Cs2HfF4I2 (I4/mmm)
functional: PET-MAD-S 1.6 (machine-learned potential)
G_VRH: 4.30 GPa
Young's modulus E in the Hill approximation: 11.47 GPa
Poisson's ratio νH in the Hill approximation: 0.334

TaNbO5 (Cm)
functional: hybrid DFT (HSE06)
G_VRH: 26.11 GPa
Young's modulus E in the Hill approximation: 69.67 GPa
enthalpy of mixing ΔH_mix from the C2/m end members Ta2O5 and Nb2O5: 1.983 meV atom⁻¹
Poisson's ratio νH in the Hill approximation: 0.334
aggregate compressional wave velocity VP: 4.719 km/s
polycrystalline shear wave velocity: 2.355 km/s

ordered Ba0.75Sr0.25Mg (P4/mmm)
functional: SevenNet-l3i5 (machine-learned potential)
G_VRH: 8.09 GPa
Young's modulus E in the Hill approximation: 20.75 GPa
elastic constant C11: 20.94 GPa
elastic constant C12: 12.96 GPa
elastic constant C13: 13.51 GPa
elastic constant C33: 21.20 GPa

Ta2CoAgCu4 (Pmm2), (1,1) superlattice
functional: EAM (force field)
remark: doubtful: it relaxed to a cell whose proportions differ from the given one's by over 8%
G_VRH: 48.08 GPa
Young's modulus E in the Hill approximation: 129.7 GPa
highest zone-center phonon frequency of the computed cell: 259.8 cm^-1
Poisson's ratio νH in the Hill approximation: 0.348
aggregate compressional wave velocity VP: 4.139 km/s
polycrystalline shear wave velocity: 1.997 km/s

Li2BeSiTe4 (I-4)
functional: PET-OMat-S (machine-learned potential)
G_VRH: 14.96 GPa
Young's modulus E in the Hill approximation: 38.56 GPa
elastic constant C11: 45.54 GPa
elastic constant C12: 18.16 GPa
elastic constant C13: 26.17 GPa
elastic constant C33: 42.41 GPa

NaAgZnS2 (P3m1)
functional: PET-OMat-S (machine-learned potential)
remark: doubtful: the cell is unstable against strain in DFT
G_VRH: 9.64 GPa
Young's modulus E in the Hill approximation: 26.18 GPa
elastic constant C11: 54.00 GPa
elastic constant C12: 32.75 GPa
elastic constant C13: 12.39 GPa
elastic constant C33: 55.27 GPa

CsPbBiF6 (P312)
functional: DFT-PBEsol
G_VRH: 6.35 GPa
Young's modulus E in the Hill approximation: 17.12 GPa
elastic constant C11: 41.02 GPa
elastic constant C12: 29.86 GPa
elastic constant C13: 13.15 GPa

Ba4P2S (Fd-3m)
functional: PET-OMAD-S (machine-learned potential)
G_VRH: 4.16 GPa
Young's modulus E in the Hill approximation: 11.89 GPa
elastic constant C11: 30.60 GPa
elastic constant C12: 27.54 GPa
elastic constant C44: 7.90 GPa
Poisson's ratio νH in the Hill approximation: 0.431

barium molybdate (I41/amd)
functional: DFT-PBEsol
G_VRH: 15.04 GPa
Young's modulus E in the Hill approximation: 41.48 GPa
ΔE (vs. I41/a phase): 23.36 meV atom⁻¹
Poisson's ratio νH in the Hill approximation: 0.379
aggregate compressional wave velocity VP: 4.188 km/s

Fr2SbIBr4 (I4mm)
functional: PET-MAD-S 1.6 (machine-learned potential)
G_VRH: 6.30 GPa
Young's modulus E in the Hill approximation: 16.03 GPa
elastic constant C11: 14.89 GPa
elastic constant C12: 7.55 GPa
elastic constant C13: 10.69 GPa
elastic constant C33: 21.88 GPa

Ir5Au (P4/mmm)
functional: PET-OMat-S (machine-learned potential)
G_VRH: 127.7 GPa
Young's modulus E in the Hill approximation: 331.5 GPa
elastic constant C11: 506.1 GPa
elastic constant C12: 155.7 GPa
elastic constant C13: 194.9 GPa
elastic constant C33: 374.3 GPa

ordered SrAuP0.5As0.5 (P-6m2)
functional: PBEsol+D3
G_VRH: 39.46 GPa
Young's modulus E in the Hill approximation: 98.28 GPa
elastic constant C11: 155.5 GPa
elastic constant C12: 62.29 GPa
elastic constant C13: 27.26 GPa
elastic constant C33: 79.86 GPa

CaMg2P2O8 (P-3)
functional: WC
G_VRH: 30.24 GPa
Young's modulus E in the Hill approximation: 81.62 GPa
elastic constant C11: 135.1 GPa
elastic constant C12: 60.42 GPa
elastic constant C13: 73.22 GPa

Ta2MoW2CrN6 (C2/m)
functional: PET-OMat-S (machine-learned potential)
G_VRH: 211.5 GPa
Young's modulus E in the Hill approximation: 526.5 GPa
highest zone-center phonon frequency of the computed cell: 616.9 cm^-1
enthalpy of mixing ΔH_mix from the C2/m end members Ta2Mo3CrN6 and Ta2W3CrN6: 6.415 meV atom⁻¹
Poisson's ratio νH in the Hill approximation: 0.245
aggregate compressional wave velocity VP: 6.893 km/s

KMn2Cl7 (Cmmm)
functional: DFT-PBEsol
remark: not the ground state
G_VRH: 3.54 GPa
Young's modulus E in the Hill approximation: 9.53 GPa
largest on-site spin moment: 3.498 μ_B
Poisson's ratio νH in the Hill approximation: 0.344
aggregate compressional wave velocity VP: 2.432 km/s
polycrystalline shear wave velocity: 1.185 km/s

Er2Ir3Ga (R-3m)
functional: MACE-MPA-0 (machine-learned potential)
G_VRH: 53.34 GPa
Young's modulus E in the Hill approximation: 143.8 GPa
elastic constant C11: 243.5 GPa
elastic constant C12: 110.3 GPa
elastic constant C13: 110.6 GPa
elastic constant C33: 265.6 GPa